ZnGeO$_{2}$ (Cmc2$_{1}$) by PBE → unit cell volume 196.2 Å³, number of atoms in the cell 16
Ba2CuO2Cl (R-3m) by HSE06 → unit cell volume (hexagonal axes, 18 atoms) 451.8 Å³, volume per atom 25.10 Å³
Al$_{3}$Y$_{6}$LiS$_{14}$ (P3) by r2SCAN+rVV10 → unit cell volume (24 atoms) 486.5 Å³
Ga$_{5}$SbSe$_{4}$Te$_{5}$ (Cm) by LDA → unit cell volume (30 atoms) 782.0 Å³
MnP-type NiGe by MACE-MPA-0 (machine-learned potential) → unit cell volume (Z = 4) 109.7 Å³, volume per atom 13.72 Å³
Na$_{2}$AsH (I4mm) by LDA → unit cell volume 162.0 Å³, number of formula units Z 2, volume per atom 20.25 Å³
Ni$_{14}$GeSb (P4/mmm) by r²SCAN → unit cell volume 179.5 Å³, number of formula units Z 1
Ba2HgSbO6 (Fm-3m) by r2SCAN+rVV10 → unit cell volume (Z = 4) 588.8 Å³
CuNiCo (P3m1) by MACE-MPA-0 (machine-learned potential) → unit cell volume 33.77 Å³, number of formula units Z 1, volume per atom 11.26 Å³
WInO$_{4}$ (Cmmm) by r²SCAN → unit cell volume 145.0 Å³, number of formula units Z 2
Ga$_{2}$InSb$_{2}$P (Cmc2$_{1}$) by PET-OMAD-S (machine-learned potential) → unit cell volume 651.4 Å³, number of atoms in the cell 24
TiZrHf$_{2}$S$_{2}$Se$_{6}$ (Cm) by rev-vdW-DF2 → unit cell volume (24 atoms) 562.9 Å³, volume per atom 23.45 Å³
SrGeO$_{3}$ (R32) by r2SCAN+rVV10 → unit cell volume (hexagonal axes, Z = 6) 376.9 Å³
Al$_{3}$NiNb$_{2}$ (R$\bar{3}$m) by r²SCAN → unit cell volume (hexagonal axes, Z = 3) 266.7 Å³
ScLaO$_{3}$ (P2$_{1}$/m) by PBE → unit cell volume 162.4 Å³, number of atoms in the cell 10
In2S2Te (I41md) by r²SCAN → unit cell volume (Z = 4) 644.4 Å³
Ba3Cd4Ge2 (C2/m) by r²SCAN → unit cell volume (Z = 2) 567.9 Å³
TiLa$_{4}$TeSe$_{2}$ (I4/mmm) by SevenNet-0 (machine-learned potential) → unit cell volume (16 atoms) 509.9 Å³, volume per atom 31.87 Å³
Co$_{2}$WTiSi$_{4}$ (P2/m) by PBEsol → unit cell volume (8 atoms) 102.5 Å³
GaMn$_{2}$Nb (Fm$\bar{3}$m) by AM05 → unit cell volume 207.3 Å³, number of atoms in the cell 16
Ni$_{2}$CoFeB$_{2}$ (Fmm2) by PET-OMat-S (machine-learned potential) → unit cell volume 210.0 Å³, number of atoms in the cell 24
Au$_{2}$Pd$_{4}$La$_{3}$ (C2/m) by r²SCAN → unit cell volume 414.0 Å³, number of atoms in the cell 18
InZr$_{4}$Lu (Cmmm) by HSE12s+SOC → unit cell volume (Z = 2) 291.5 Å³
ThGeS (P4/nmm) by r²SCAN → unit cell volume (6 atoms) 135.7 Å³
Zr4PdAu (P4/mmm) by PET-OMat-S (machine-learned potential) → unit cell volume (6 atoms) 124.5 Å³, volume per atom 20.75 Å³
BaSr2Ti2SnO9 (P3m1) by PBEsol → unit cell volume 192.7 Å³, number of atoms in the cell 15, volume per atom 12.84 Å³
HfLa$_{2}$MgO$_{6}$ (R$\bar{3}$) by HSE06 → unit cell volume (hexagonal axes) 388.6 Å³, number of atoms in the cell 30
AuSbO2 (P3m1) by PBEsol → unit cell volume (4 atoms) 65.07 Å³, volume per atom 16.27 Å³
Sc2ZnGa (Fm-3m) by PET-OMat-S (machine-learned potential) → unit cell volume (Z = 4) 300.7 Å³
Bi$_{4}$Mg$_{4}$CaBa (Cmme) by PBEsol → unit cell volume 1209 Å³, number of formula units Z 4
cubic MgRbF$_{3}$ by PBE → unit cell volume (Z = 1) 70.42 Å³
Zn$_{2}$CaAs$_{2}$ (P$\bar{3}$m1) by r2SCAN+rVV10 → unit cell volume 102.7 Å³, number of formula units Z 1, volume per atom 20.54 Å³